| Formula | Space group | Functional | Bulk modulus B0 [GPa] | lab value |
|---|---|---|---|---|
| Y2Pt5Si2 | P4/mmm | r²SCAN | 168 | - |
| B1 KCl | - | r²SCAN | 19 | bulk modulus 18.2 GPa (single crystal, 295 K, from single-crystal elastic constants) |
| GaAlB2N4 | Pm | PET-OMAD-S (machine-learned potential) | 257 | - |
| Ti3InO | Pm-3m | r²SCAN | 138 | - |
| Mg3WO6 | P21/c | r²SCAN | 155 | - |
| Cs4NaSnWO3F9 | R3m | r²SCAN | 23 | - |
| TaCoGe | F-43m | r²SCAN | 206 | - |
| ScTi3Co4 | P4/mmm | r²SCAN | 145 | - |
| KTaO(P2O7) | P21/c | r²SCAN | 35 | - |
| Ta2Ga3Al3 | P-4m2 | r²SCAN | 145 | - |
| Zr6C2N | P42/mnm | GGA-PBEsol | 172 | - |
| hexagonal MnPtGa | P63/mmc | r²SCAN | 150 | - |
| Pt2CoAl | P4/mmm | MACE-MPA-0 (machine-learned potential) | 223 | - |
| Mg2InNbN4 | I-42m | r²SCAN+rVV10 | 140 | - |
| P15S2 | P21/c | r²SCAN+rVV10 | 29 | - |
| Zr2Fe2Ni5 | C2/m | r²SCAN | 176 | - |
| HfZr2TiSi4O16 | P-4m2 | MACE-MPA-0+D3(BJ) (machine-learned potential) | 214 | - |
| BaBi2S4 | Cmcm | r²SCAN+rVV10 | 60 | - |
| AgCd2AlSe4 | I-42m | r²SCAN+rVV10 | 57 | - |
| GaTeBr | Cmc21 | r²SCAN+rVV10 | 21 | - |
| Mg2AgZn6 | C2/m | r²SCAN | 75 | - |
| CsKVS3 | C2/m | r²SCAN+rVV10 | 22 | - |
| CaSc3AsSe3 | Pm-3m | r²SCAN | 79 | - |
| Y2IrAu | Fm-3m | r²SCAN | 116 | - |
| VNbSiGe | Pmm2 | GGA-PBEsol | 172 | - |
| Pb3GeTe4 | Pm-3m | r²SCAN+rVV10 | 46 | - |
| Rh5Ge7 | I4mm | r²SCAN | 159 | - |
| Y8CP3Te4 | R-3m | r²SCAN+rVV10 | 82 | - |
| CrPd9Ga2 | P4/mmm | r²SCAN | 173 | - |
| Ga4SnO8 | C2/m | r²SCAN | 165 | - |
| CaZn2Sb2 | P-3m1 | r²SCAN | 50 | - |
| LaAsO3 | R3m | SevenNet-0+D3(BJ) (machine-learned potential) | 47 | - |